BaFe$_{4}$MnO$_{8}$ (P$\bar{3}$1m)
functional: r2SCAN+U
unit cell volume: 182.3 Å³
number of formula units Z: 1

GaAl3Sb2As2 (Amm2)
functional: DFT (PBEsol)
unit cell volume (16 atoms): 414.6 Å³

CSiTa$_{2}$ (Pmc2$_{1}$)
functional: r2SCAN meta-GGA
unit cell volume: 112.2 Å³
number of formula units Z: 2

Ag$_{2}$SSiSrTe$_{3}$ (Cm)
functional: r2SCAN+rVV10
remark: doubtful: it relaxed to a cell whose proportions differ from the given one's by over 8%
unit cell volume (16 atoms): 458.7 Å³

CHfNNb (P4/mmm)
functional: rev-vdW-DF2
unit cell volume: 45.39 Å³
number of atoms in the cell: 4

BiSc$_{2}$Te (Pbcm)
functional: DFT (PBEsol)
unit cell volume (Z = 4): 412.0 Å³

Cl2F2KRb (Cmcm, #63)
functional: mBEEF
unit cell volume: 581.9 Å³
number of formula units Z: 4

CrCs$_{2}$O$_{4}$ (P$\bar{3}$m1)
functional: r2SCAN meta-GGA
unit cell volume (Z = 2): 310.9 Å³
volume per atom: 22.21 Å³